Calculated properties

DFT (r2SCAN) gives AuCu2 (Immm, orthorhombic) a lowest optical-branch frequency at the BZ center (negative for an imaginary mode) of 108.7 cm^-1, an αV/3 (300 K) of 15.31 ppm/K, a heat-capacity-weighted average of the mode Grüneisen parameters at 300 K of 2.459, an isobaric heat capacity Cp at T = 300 K of 75.00 J/(mol K) and an entropy at 298.15 K of 115.17 J/(mol K). r²SCAN+rVV10 predicts that Ag2Br3Cl6 (C2/c, monoclinic) has a convex hull distance ΔE_hull of 31 meV/atom, a cohesion energy of 2.03 eV atom⁻¹, a density of states at the Fermi energy of 0.49 per eV per atom, a band-structure Sommerfeld coefficient γ_band of 12.8 mJ/(mol K²) and a D_calc of 3.80 g/cm³. DFT (r2SCAN) gives Ni2ZnGe (P4/mmm) a convex hull distance ΔE_hull of 64 meV/atom, a cohesion energy of 3.86 eV atom⁻¹, a density of states at the Fermi energy of 0.43 per eV per atom, a band-structure Sommerfeld coefficient γ_band of 4.04 mJ/(mol K²) and a D_calc of 8.95 g/cm³. PBEsol+DMFT gives SrTiPt2Al (I-4m2) a coefficient of the T-linear term in the electronic heat capacity of 15.525 mJ/(mol K²). PBEsol+DMFT gives Ta6Cr2FeCo3 (Immm, orthorhombic) a coefficient of the T-linear term in the electronic heat capacity of 75.38 mJ/(mol K²). r²SCAN+rVV10 predicts that melt-quenched amorphous As17Ag10S73 (remark: a learned potential made the glass) has a phonon entropy at 300 K of 4.17 k_B per atom and a zero-point energy (ZPE) of 37.8 meV/atom. PBEsol+DMFT gives YRuO3 (Pnma) a coefficient of the T-linear term in the electronic heat capacity of 55.60 mJ/(mol K²). DFT (r2SCAN) predicts that Sr2ZnO3 (C2/c) has a phonon entropy Sph(50 K) of 12.6 J/(mol K), a phonon entropy Sph(100 K) of 45.6 J/(mol K), a phonon entropy Sph(200 K) of 109.2 J/(mol K), a phonon entropy Sph(298 K) of 157.8 J/(mol K), a phonon entropy Sph(600 K) of 253.8 J/(mol K) and a phonon entropy Sph(1000 K) of 328.2 J/(mol K). PBEsol+DMFT predicts that Ni4Cd3Al (I4/mmm, tetragonal) (on the lattice of Pd4Cd3Al) has a coefficient of the T-linear term in the electronic heat capacity of 20.224 mJ/(mol K²). DFT (r2SCAN) gives Nb2FePd9 (P4/mmm, tetragonal) a convex hull distance ΔE_hull of 27 meV/atom, a cohesion energy of 4.86 eV atom⁻¹, a density of states at the Fermi energy of 0.30 per eV per atom, a band-structure Sommerfeld coefficient γ_band of 8.5 mJ/(mol K²) and a D_calc of 11.03 g/cm³. r²SCAN+rVV10 predicts that melt-quenched amorphous Sb52Te48 (remark: a learned potential made the glass) has a phonon entropy at 300 K of 6.04 k_B per atom and a zero-point energy (ZPE) of 16.9 meV/atom. DFT (r2SCAN) gives Ca3Pd2Cu (Pnma) a convex hull distance ΔE_hull of 29 meV/atom, a cohesion energy of 3.56 eV atom⁻¹, a density of states at the Fermi energy of 0.49 per eV per atom, a band-structure Sommerfeld coefficient γ_band of 6.96 mJ/(mol K²) and a D_calc of 4.66 g/cm³.